## IrAuIn4 (space group P4/mmm)
r2SCAN meta-GGA results
width of the energy range where the principal components of Re ε differ in sign: 0.00 eV
average interband ε₂ between 800 and 2500 nm: 27

## LuPSe4 (space group P-1)
r2SCAN+rVV10 results
conduction-band effective mass: 0.70 m0